Computed values

1. PbBr2 in P42/mnm: optPBE-vdW unit cell volume 237.6 Å³, number of formula units Z 2
2. LiScS2 in I41/amd: DFT (LDA) unit cell volume (16 atoms) 266.3 Å³
3. BaLa8 in I4/mmm: r2SCAN+rVV10 unit cell volume 677.7 Å³, number of formula units Z 2
4. Cu3LiP8 in P-1, triclinic: DFT-HSE06 unit cell volume (24 atoms) 397.4 Å³